{"compound": "YKSiS4", "space_group": "P21, no. 4", "method": "r2SCAN+rVV10", "formation energy [eV per atom]": -1.66}
{"compound": "Ba2Ni2S", "space_group": "P63/mmc", "method": "DFT-r2SCAN", "formation energy [eV per atom]": -0.80}
{"compound": "ZnNa2O2", "space_group": "P21/c, no. 14", "method": "DFT-r2SCAN", "formation energy [eV per atom]": -1.54, "lab value": "ZnNa2O2 (phase not stated): formation enthalpy = -1.63 eV/atom (298 K)"}
{"compound": "Ta2HfMnO6", "space_group": "Imm2, no. 44", "method": "r2SCAN+U", "formation energy [eV per atom]": -2.94}
{"compound": "TiWCSi", "space_group": "Pmm2, no. 25", "method": "DFT-PBE", "remark": "doubtful: it includes the strain energy of another functional's geometry", "formation energy [eV per atom]": -0.16}
{"compound": "chalcopyrite MgSiN2", "space_group": "I-42d", "method": "DFT-HSE06", "formation energy [eV per atom]": -1.22}
{"compound": "CaGd2N2", "space_group": "P4/nmm", "method": "DFT-r2SCAN", "formation energy [eV per atom]": -1.36}
{"compound": "Al2NiNb", "space_group": "Fm-3m, no. 225", "method": "MACE-MPA-0 (machine-learned potential)", "formation energy [eV per atom]": -0.17}
{"compound": "Li8Tc", "space_group": "R-3", "method": "DFT-r2SCAN", "formation energy [eV per atom]": 0.26}
{"compound": "Pb3TlNi4Zr4", "space_group": "P-43m, no. 215", "method": "DFT-PBEsol", "formation energy [eV per atom]": -0.38}
{"compound": "VCdAgO4", "space_group": "I-4, no. 82", "method": "DFT-r2SCAN", "formation energy [eV per atom]": -1.66}
{"compound": "NbTiHf2N4", "space_group": "I-4m2, no. 119", "method": "DFT-PBEsol", "formation energy [eV per atom]": -1.70}
{"compound": "VInNAs", "space_group": "R3m, no. 160", "method": "PET-OMat-S (machine-learned potential)", "formation energy [eV per atom]": -0.20}
{"compound": "NiZrSe2", "space_group": "P3m1", "method": "DFT-r2SCAN", "formation energy [eV per atom]": -1.11}
{"compound": "CuPt7", "space_group": "Fm-3m, no. 225", "method": "PET-OMAD-S (machine-learned potential)", "formation energy [eV per atom]": -0.07}
{"compound": "Ni3Bi", "space_group": "I4/mmm", "method": "DFT-r2SCAN", "formation energy [eV per atom]": 0.07}
{"compound": "ordered Sr0.5Ca0.5Pd2P2", "space_group": "Cmmm, no. 65", "method": "DFT (LDA)", "formation energy [eV per atom]": -0.93}
{"compound": "ordered Hg0.5Cd0.5S", "space_group": "R3m, no. 160", "method": "DFT-PBEsol", "formation energy [eV per atom]": -0.40}
{"compound": "PdO2", "space_group": "P-3m1, no. 164", "method": "vdW-DF-cx", "formation energy [eV per atom]": -0.45}
{"compound": "In2SiF6", "space_group": "Fm-3m, no. 225", "method": "r2SCAN+rVV10", "formation energy [eV per atom]": -2.75}
{"compound": "AuBaSb", "space_group": "P63/mmc, no. 194", "method": "DFT-r2SCAN", "formation energy [eV per atom]": -1.08}
{"compound": "Ba3FeOsO7", "space_group": "Cm", "method": "r2SCAN+U", "formation energy [eV per atom]": -2.30}
{"compound": "IrCaKH6", "space_group": "F-43m, no. 216", "method": "vdW-DF3-opt2", "formation energy [eV per atom]": -0.54}
{"compound": "IrRhNaSb2", "space_group": "P4/nmm, no. 129", "method": "DFT-r2SCAN", "formation energy [eV per atom]": -0.36}